Simulation summary

| formula | space group | method | remark | magnetic moment [μB/formula unit] |
|---|---|---|---|---|
| Al4Co8Sc3Zr | Pm-3m | DFT-HSE06 | doubtful; another spin order may be lower | 9.27 |
| Se5Th2 | Pbcn | r2SCANh | - | 0.00 |
| K2PdPt2Se4 | Fmmm | DFT-r2SCAN | - | 0.00 |
| Au3N6Ti8 | R-3m | DFT-r2SCAN | - | 0.00 |
| Hg2GeO4 | Fddd | DFT-PBE | - | 0.00 |
| F7Fe6O5 | P1 | r2SCAN+U | - | 1.00 |
| Al8Mn4U | I4/mmm | DFT-r2SCAN | - | 8.04 |
| B4Ta2Ti | Immm | DFT-r2SCAN | - | 0.00 |
| AgMnPt2 | P4/mmm | DFT-r2SCAN | - | 0.00 |
| Co2Fe5Pd3 | P4/mmm | DFT-PBE | another spin order may be lower | 18.76 |
| CaCl6Sn2 | P4_2/mnm | r2SCAN+rVV10 | - | 0.00 |
| C14 Laves phase Mn2Th | - | DFT-r2SCAN | - | 0.15 |
| LiRuSn2 | Fm-3m | DFT-r2SCAN | - | 0.00 |
| GaIrNi | C2/m | DFT-r2SCAN | - | 0.60 |
| Fe5Ga2Ni | I4/mmm | PBEsol+SOC | another spin order may be lower | 11.91 |
| Mg4S5Yb | R-3m | DFT-r2SCAN | - | 0.00 |
| CoPdGe | P4/nmm | DFT (LDA) | - | 0.38 |
| PrIrCl | P-3m1 | r2SCAN+D4 | 4f moments left out | 0.00 |
| CrGaO8V2 | C2/m | DFT-HSE06 | another spin order may be lower | 3.0 |
| CuPdTi2 | Pmmn | DFT-PBE | - | 0.00 |
| Ba5Co4MnO14 | P2_1 | r2SCAN+U | the magnetic order is undecided | 7.00 |
| TaMoTe2 | P-6 | r2SCAN+rVV10 | - | 0.00 |
| CCo2Ge2La2 | C2/m | DFT-r2SCAN | - | 0.00 |
| Co2Pd | P-3m1 | LDA (VWN) | - | 3.68 |
| Co7Mn | Fm-3m | vdW-DF-cx+SOC | - | 13.73 |
| CaPtSn | Pnma | DFT-r2SCAN | - | 0.00 |
| In4K | I4/mmm | r2SCAN+rVV10 | - | 0.00 |
| Na2RuClBr5 | I4mm | DFT-HSE06 | another spin order may be lower | 2.00 |
| CoO | Cmc21 | SCAN+rVV10 | - | 0.00 |
| Ca2Ru2O7 | Ima2 | DFT-r2SCAN | - | 0.00 |
| Br2F2K2Mn | I4/mmm | r2SCAN+U | - | 0.00 |
| Ag7PdF4 | P3m1 | DFT-r2SCAN | - | 0.00 |